Calculated properties

Cu5 La12 Mg1 in Immm was studied in DFT-r2SCAN, where its average volume of lanthanum atoms by Bader partitioning equals 31.7 Å3, its average volume of magnesium atoms by Bader partitioning equals 37.4 Å3 and its average volume of copper atoms by Bader partitioning equals 26.0 Å3.

Within DFT-r2SCAN, Ba1 Ga1 In4 Mg2 in R-3m is found to have an average volume of barium atoms by Bader partitioning of 31.2 Å3, an average volume of magnesium atoms by Bader partitioning of 10.6 Å3, an average volume of indium atoms by Bader partitioning of 36.5 Å3 and an average volume of gallium atoms by Bader partitioning of 21.5 Å3.

Within r2SCAN+rVV10, Pa1 Rb2 S6 Sc2 in C2/m is found to have an average volume of rubidium atoms by Bader partitioning of 28.0 Å3, an average volume of scandium atoms by Bader partitioning of 10.3 Å3, an average volume of protactinium atoms by Bader partitioning of 19.9 Å3 and an average volume of sulfur atoms by Bader partitioning of 32.1 Å3.

Cd1 F6 Pd1 Rb1 in Imma was studied in DFT-r2SCAN, where its average volume of rubidium atoms by Bader partitioning equals 26.7 Å3, its average volume of cadmium atoms by Bader partitioning equals 14.5 Å3, its average volume of palladium atoms by Bader partitioning equals 12.8 Å3 and its average volume of fluorine atoms by Bader partitioning equals 14.8 Å3.

Within DFT-r2SCAN, α-Ti2Be17 is found to have an average volume of titanium atoms by Bader partitioning of 10.6 Å3 and an average volume of beryllium atoms by Bader partitioning of 4.2 Å3.

Au2 La1 Zn4 in P42/mnm was studied in DFT-r2SCAN, where its average volume of lanthanum atoms by Bader partitioning equals 21.6 Å3, its average volume of gold atoms by Bader partitioning equals 24.7 Å3 and its average volume of zinc atoms by Bader partitioning equals 14.8 Å3.

Within r2SCAN+rVV10, As3 Pt1 Te4 Y8 in R-3m is found to have an average volume of yttrium atoms by Bader partitioning of 16.2 Å3, an average volume of platinum atoms by Bader partitioning of 36.6 Å3, an average volume of arsenic atoms by Bader partitioning of 34.2 Å3 and an average volume of tellurium atoms by Bader partitioning of 40.3 Å3.

Within DFT-r2SCAN, Sc3MgRh2 in P4/mmm is found to have an average volume of scandium atoms by Bader partitioning of 12.1 Å3, an average volume of magnesium atoms by Bader partitioning of 21.7 Å3 and an average volume of rhodium atoms by Bader partitioning of 27.3 Å3.

Within r2SCAN+rVV10, Bi4 Pd1 Pt3 Sr2 in P-4m2 is found to have an average volume of strontium atoms by Bader partitioning of 20.4 Å3, an average volume of palladium atoms by Bader partitioning of 22.9 Å3, an average volume of platinum atoms by Bader partitioning of 27.8 Å3 and an average volume of bismuth atoms by Bader partitioning of 26.4 Å3.

Cu1 Ta5 in Cmmm was studied in DFT-r2SCAN, where its average volume of tantalum atoms by Bader partitioning equals 17.4 Å3 and its average volume of copper atoms by Bader partitioning equals 15.4 Å3.

Al1 Ba4 Ir2 O10 in Cmc21 was studied in DFT-r2SCAN, where its average volume of barium atoms by Bader partitioning equals 22.6 Å3, its average volume of aluminum atoms by Bader partitioning equals 3.4 Å3, its average volume of iridium atoms by Bader partitioning equals 11.3 Å3 and its average volume of oxygen atoms by Bader partitioning equals 13.2 Å3.

Within DFT-r2SCAN, NiPtCu2 in C2/m is found to have an average volume of nickel atoms by Bader partitioning of 10.7 Å3, an average volume of platinum atoms by Bader partitioning of 16.7 Å3 and an average volume of copper atoms by Bader partitioning of 10.8 Å3.

chkalovite (Na2BeSi2O6) was studied in DFT-r2SCAN, where its average volume of sodium atoms by Bader partitioning equals 8.4 Å3, its average volume of beryllium atoms by Bader partitioning equals 1.4 Å3, its average volume of silicon atoms by Bader partitioning equals 2.8 Å3 and its average volume of oxygen atoms by Bader partitioning equals 17.1 Å3.

Within r2SCAN+U, Cl9 K3 Mg2 Pu1 in P-3m1 is found to have an average volume of potassium atoms by Bader partitioning of 23.7 Å3, an average volume of magnesium atoms by Bader partitioning of 5.5 Å3, an average volume of plutonium atoms by Bader partitioning of 23.8 Å3 and an average volume of chlorine atoms by Bader partitioning of 33.9 Å3.

At1 Br3 Eu2 in P63mc was studied in r2SCAN+rVV10, where its average volume of europium atoms by Bader partitioning equals 21.9 Å3, its average volume of astatine atoms by Bader partitioning equals 55.3 Å3 and its average volume of bromine atoms by Bader partitioning equals 41.7 Å3.

Cd1 Hg1 I6 Li2 in R3 was studied in r2SCAN+rVV10, where its average volume of lithium atoms by Bader partitioning equals 4.1 Å3, its average volume of mercury atoms by Bader partitioning equals 28.0 Å3, its average volume of cadmium atoms by Bader partitioning equals 19.7 Å3 and its average volume of iodine atoms by Bader partitioning equals 46.2 Å3.

Cu1 Rh2 Zr1 in P4/mmm was studied in DFT-r2SCAN, where its average volume of zirconium atoms by Bader partitioning equals 12.0 Å3, its average volume of rhodium atoms by Bader partitioning equals 17.3 Å3 and its average volume of copper atoms by Bader partitioning equals 12.4 Å3.

Ce3 K4 Li1 Se8 in R-3m was studied in r2SCAN+rVV10, where its average volume of potassium atoms by Bader partitioning equals 21.5 Å3, its average volume of lithium atoms by Bader partitioning equals 4.4 Å3, its average volume of cerium atoms by Bader partitioning equals 20.1 Å3 and its average volume of selenium atoms by Bader partitioning equals 40.0 Å3.

Within r2SCAN+rVV10, RbLi2InBr6 in R-3 is found to have an average volume of rubidium atoms by Bader partitioning of 28.9 Å3, an average volume of lithium atoms by Bader partitioning of 3.9 Å3, an average volume of indium atoms by Bader partitioning of 15.0 Å3 and an average volume of bromine atoms by Bader partitioning of 38.3 Å3.

Ba8Bi4OF2 in I4/mmm was studied in r2SCAN+rVV10, where its average volume of barium atoms by Bader partitioning equals 29.4 Å3, its average volume of bismuth atoms by Bader partitioning equals 60.8 Å3, its average volume of oxygen atoms by Bader partitioning equals 17.4 Å3 and its average volume of fluorine atoms by Bader partitioning equals 14.0 Å3.

Within r2SCAN+rVV10, Te3 Zr2 in C2/m is found to have an average volume of zirconium atoms by Bader partitioning of 15.9 Å3 and an average volume of tellurium atoms by Bader partitioning of 36.4 Å3.

Within DFT-r2SCAN, L12 MgAg3 is found to have an average volume of magnesium atoms by Bader partitioning of 6.2 Å3 and an average volume of silver atoms by Bader partitioning of 21.2 Å3.

Within r2SCAN+rVV10, Al2 Sb4 Sr3 in C2/m is found to have an average volume of strontium atoms by Bader partitioning of 21.4 Å3, an average volume of aluminum atoms by Bader partitioning of 11.7 Å3 and an average volume of antimony atoms by Bader partitioning of 49.3 Å3.

Within r2SCAN+rVV10, Sr2CaMgSe4 in P2/m is found to have an average volume of strontium atoms by Bader partitioning of 18.9 Å3, an average volume of calcium atoms by Bader partitioning of 13.6 Å3, an average volume of magnesium atoms by Bader partitioning of 6.8 Å3 and an average volume of selenium atoms by Bader partitioning of 38.7 Å3.

Within DFT-r2SCAN, Mg3Ru2IrSn3 in P-62m is found to have an average volume of magnesium atoms by Bader partitioning of 5.5 Å3, an average volume of ruthenium atoms by Bader partitioning of 22.9 Å3, an average volume of iridium atoms by Bader partitioning of 29.0 Å3 and an average volume of tin atoms by Bader partitioning of 22.0 Å3.

InGa3Bi in C2/m was studied in DFT-r2SCAN, where its average volume of indium atoms by Bader partitioning equals 26.7 Å3, its average volume of gallium atoms by Bader partitioning equals 19.7 Å3 and its average volume of bismuth atoms by Bader partitioning equals 33.0 Å3.

Co1 In2 La1 Te1 in P4/mmm was studied in r2SCAN+rVV10, where its average volume of lanthanum atoms by Bader partitioning equals 22.9 Å3, its average volume of cobalt atoms by Bader partitioning equals 16.0 Å3, its average volume of indium atoms by Bader partitioning equals 23.6 Å3 and its average volume of tellurium atoms by Bader partitioning equals 39.7 Å3.

Within DFT-r2SCAN, La5 Si3 in I4/mcm is found to have an average volume of lanthanum atoms by Bader partitioning of 25.9 Å3 and an average volume of silicon atoms by Bader partitioning of 32.7 Å3.

C1 Sc1 Ta1 in Pmmn was studied in DFT-r2SCAN, where its average volume of scandium atoms by Bader partitioning equals 13.0 Å3, its average volume of tantalum atoms by Bader partitioning equals 19.5 Å3 and its average volume of carbon atoms by Bader partitioning equals 13.8 Å3.

Within DFT-r2SCAN, BaSr2Mg3 in P4/mmm is found to have an average volume of barium atoms by Bader partitioning of 36.2 Å3, an average volume of strontium atoms by Bader partitioning of 26.0 Å3 and an average volume of magnesium atoms by Bader partitioning of 47.7 Å3.

Al1 Ga1 Ir4 Sc2 in P4/mmm was studied in DFT-r2SCAN, where its average volume of scandium atoms by Bader partitioning equals 8.7 Å3, its average volume of iridium atoms by Bader partitioning equals 21.4 Å3, its average volume of gallium atoms by Bader partitioning equals 11.2 Å3 and its average volume of aluminum atoms by Bader partitioning equals 5.2 Å3.

Within DFT-r2SCAN, Ag3 Zn4 in I4/mmm is found to have an average volume of silver atoms by Bader partitioning of 17.4 Å3 and an average volume of zinc atoms by Bader partitioning of 13.9 Å3.